Compound & Symmetry & Case & Method & Remark & Result & experiment \\
\hline
LaFe12 & I4/mmm & - & PET-OMat-S (machine-learned potential) & - & single-crystal elastic constant C44 55.08 GPa; ν (Hill average) 0.225; longitudinal sound velocity vl (polycrystalline) 4.384 km/s; transverse elastic wave velocity in the polycrystal 2.610 km/s; elastic-constant Debye temperature TD 362.9 K & - \\
interface between zinc(0001) and lanthanum aluminate (10−14) & - & - & r2SCAN+rVV10 with HSE06 band edges & - & electron barrier height 1.13 eV & - \\
La2Ni4Ge3P & P-4m2 & - & r2SCAN meta-GGA & - & shortest Ni–Ge distance 2.34 Å; shortest Ni–P distance 2.34 Å; shortest La–Ge distance 3.15 Å & - \\
Sr3P4 & Fdd2 & P vacancy, site 16b at 0.09 0.17 0.99, in the growth that favours it most & r2SCAN+rVV10 with HSE06 band edges & further charges may be stable & formation energy in the +2 charge state with the Fermi level at the valence band maximum 0.44 eV; formation energy in the +1 charge state with the Fermi level at the valence band maximum 0.16 eV & - \\
TiHfN2 & R-3m & at 8 GPa & r2SCAN meta-GGA & - & density of states N(E) averaged over approximately EF ± 0.2 eV 0.375 states/eV per atom; mean carrier speed at the Fermi energy 6.716 10⁵ m/s & - \\
NaMnSi2O6 & C2/c & - & r2SCAN+U & without scattering by spins & BTE-calculated LTC along the a axis at room temperature using r2SCAN+U 7.00 W/(m·K); b-axis κL at room temperature from the phonon BTE with r2SCAN+U 7.34 W/(m·K); r²SCAN+U Boltzmann transport lattice thermal conductivity κ_lat along [001] at room temperature 10.24 W/(m·K); phonon thermal conductivity κph in the direction where it is highest, from the Boltzmann equation with r2SCAN+U at room temperature 10.32 W/(m·K); average lattice thermal conductivity of the isotopically pure crystal at room temperature (BTE, r2SCAN+U) 8.03 W/(m·K) & - \\
Sr2Pd3Ga5 & Ibam & - & r2SCAN meta-GGA & - & PDOS(EF) of strontium 4d orbitals per eV per atom of Sr 0.36; PDOS(EF) of palladium 4d orbitals per eV per atom of Pd 0.20; PDOS(EF) of gallium 4s orbitals per eV per atom of Ga 0.043; PDOS(EF) of gallium 4p orbitals per eV per atom of Ga 0.37 & - \\
non-crystalline Hf0.75Ta0.2La0.05O2.075 & - & - & r2SCAN+rVV10 & a learned potential made the glass & isochoric specific heat capacity from harmonic phonons at 500 K 0.325 J/(g K); isochoric specific heat capacity from harmonic phonons at 600 K 0.336 J/(g K) & - \\
P-3m1 PtSe2(0001) on P6/mmm ThIr5(10-10) & - & - & r2SCAN+rVV10 & - & work of separation W_sep 2.25 J/m2; shortest distance across the interface 2.43 Å; Φ(PtSe2) − Φ(ThIr5) 1.48 eV & - \\
rock-salt NaBr & - & - & rev-vdW-DF2 & - & K0 22 GPa & bulk modulus 20.3 GPa (isothermal, static compression) \\
β-Ga2O3 & - & neutral O vacancy (on the site with bonds of Ga 1.84, Ga 1.84, Ga 1.94 Å), charge state 0 & HSE06 hybrid DFT & this method missed its lab check & energy of formation taking half the total energy of an isolated O2 molecule as the reference 4.15 eV & - \\
Tl2PbTcBr8 & P2/m & - & r2SCAN+rVV10 & - & avg. Bader charge (Tl) 0.70 e; avg. Bader charge (Pb) 1.22 e; avg. Bader charge (Tc) 1.41 e; avg. Bader charge (Br) -0.50 e & - \\
W3MoTe6Se2 & P-6m2 & - & HSE06 hybrid DFT & - & calculated direct band gap 0.33 eV; calculated fundamental gap including spin–orbit effects 0.00 eV & - \\
NbFeAl & Amm2 & - & r2SCAN meta-GGA & - & avg. Bader charge (Nb) 0.62 e; avg. Bader charge (Fe) -1.47 e; avg. Bader charge (Al) 0.85 e & - \\
tavorite V(PO4)F & - & - & r2SCAN+U & - & magnetisation μ0M 0.14 T & - \\
La6Ru2Zn & C2/m & - & r2SCAN meta-GGA & - & unscreened Drude plasma energy 2.31 eV; minimum unscreened plasma energy over polarizations 1.83 eV; lowest bulk plasmon energy 10.65 eV; LSPR quality factor −ε′/ε″ (λ = 633 nm) 0.18; solar absorptance αs (opaque) 38 %; T_vis of a 10 nm film 21 % & - \\
CeNiSi2 & Cmcm & - & r2SCAN meta-GGA & - & calculated density 6.23 g/cc & density 6.12 g/cm³ (CeNiSi2 type, X-ray density, X-ray diffraction) \\
BaNiRuO6 & C2 & - & r2SCAN+SOC & - & magnetic anisotropy constant K 0.23 MJ/m³; magneto-crystalline anisotropy energy E_MCA 0.18 meV per magnetic atom & - \\
SrBiO(AsO4) & P-1 & - & r2SCAN meta-GGA & - & elastic modulus c45 18.2 GPa; elastic modulus c46 3.4 GPa; elastic modulus c56 6.9 GPa & - \\
C20H28N4NiO14 & P-1 & - & r2SCAN+rVV10 & - & shear modulus G 11.7 GPa; Young's modulus of elasticity 30.5 GPa; Poisson ratio (ν) 0.30; calculated density 1.76 g/cc; bulk modulus B 20.5 GPa; Ranganathan–Ostoja-Starzewski anisotropy index 3.5 & - \\
Na2CaThF8 & I-4m2 & - & r2SCAN meta-GGA & - & abs(CQ) for Th 334 MHz; highest-frequency Th NQR line 100 MHz; Vzz at the F nucleus 1.88 ×10²¹ V/m²; EFG asymmetry parameter η at the F site 0.44 & - \\
dhcp La & P63/mmc & - & r2SCAN meta-GGA & - & K0 23 GPa & bulk modulus 27.9 GPa (dhcp, 300 K) \\
Y4Ru2Zn2BC & P4/mmm & 1 + 1 superlattice & r2SCAN-L & - & density of states N(E) averaged over approximately EF ± 0.4 eV 0.476 states/eV per atom & - \\
KSbSiS4 & P21/c & - & r2SCAN+rVV10 & - & ΔE_hull 0.0 meV/atom; cohesion energy 3.84 eV atom⁻¹; calculated density 2.95 g/cc; formation energy with SOC -0.862 eV atom⁻¹ & - \\